Computed values

When MnCoGe in Pnma (at 600 K) is calculated with r²SCAN, the third-order force as a percentage of the second-order force for classical thermal displacements is 25, the percent of heat-carrying phonon scattering due to four-phonon processes is 11 and the coherence contribution to lattice thermal conductivity in percent is 12.
We ran r²SCAN on beta-silicon triboride (at 600 K) and found that its third-order force as a percentage of the second-order force for classical thermal displacements is 18, its percent of heat-carrying phonon scattering due to four-phonon processes is 8 and its coherence contribution to lattice thermal conductivity in percent is 4.
We ran r²SCAN on Ba2ScHO3 in I4mm (at 600 K) and found that its third-order force as a percentage of the second-order force for classical thermal displacements is 20, its percent of heat-carrying phonon scattering due to four-phonon processes is 16 and its coherence contribution to lattice thermal conductivity in percent is 12.
When Ga4As3P in P-43m (at 300 K) is calculated with r²SCAN, the third-order force as a percentage of the second-order force for classical thermal displacements is 16, the percent of heat-carrying phonon scattering due to four-phonon processes is 9 and the coherence contribution to lattice thermal conductivity in percent is 1.
When B3 Be4 Cs1 O9 in Pnma (at 600 K) is calculated with r²SCAN, the third-order force as a percentage of the second-order force for classical thermal displacements is 18, the percent of heat-carrying phonon scattering due to four-phonon processes is 15 and the coherence contribution to lattice thermal conductivity in percent is 38.
We ran r²SCAN on B2 Na2 O10 Te1 Tm2 in P2₁/c (at 600 K) and found that its third-order force as a percentage of the second-order force for classical thermal displacements is 20, its percent of heat-carrying phonon scattering due to four-phonon processes is 17 and its coherence contribution to lattice thermal conductivity in percent is 26.
We ran r²SCAN on As1 Ca1 Mg2 P1 in P3m1 (at 300 K) and found that its third-order force as a percentage of the second-order force for classical thermal displacements is 18, its percent of heat-carrying phonon scattering due to four-phonon processes is 6 and its coherence contribution to lattice thermal conductivity in percent is 1.
We ran r²SCAN+rVV10 on Ge4 S3 Se1 in P1̄ (at 300 K) and found that its third-order force as a percentage of the second-order force for classical thermal displacements is 19, its percent of heat-carrying phonon scattering due to four-phonon processes is 9 and its coherence contribution to lattice thermal conductivity in percent is 4.
When LiPdGaF6 in P-31c (at 600 K) is calculated with r²SCAN, the third-order force as a percentage of the second-order force for classical thermal displacements is 29, the percent of heat-carrying phonon scattering due to four-phonon processes is 12 and the coherence contribution to lattice thermal conductivity in percent is 20.
We ran r²SCAN on Ca3 Mo1 O6 in R3̄ (at 600 K) and found that its third-order force as a percentage of the second-order force for classical thermal displacements is 23, its percent of heat-carrying phonon scattering due to four-phonon processes is 7 and its coherence contribution to lattice thermal conductivity in percent is 20.
When Sr2CaPtO6 in P21/c (at 600 K) is calculated with r²SCAN, the third-order force as a percentage of the second-order force for classical thermal displacements is 22, the percent of heat-carrying phonon scattering due to four-phonon processes is 17 and the coherence contribution to lattice thermal conductivity in percent is 30.
We ran r²SCAN on Gd2 O6 W1 in P2/c (at 300 K) and found that its third-order force as a percentage of the second-order force for classical thermal displacements is 14, its percent of heat-carrying phonon scattering due to four-phonon processes is 4 and its coherence contribution to lattice thermal conductivity in percent is 11.
When Pt1 S8 Sn3 in R3̄m (at 300 K) is calculated with r²SCAN+rVV10, the third-order force as a percentage of the second-order force for classical thermal displacements is 15, the percent of heat-carrying phonon scattering due to four-phonon processes is 4 and the coherence contribution to lattice thermal conductivity in percent is 1.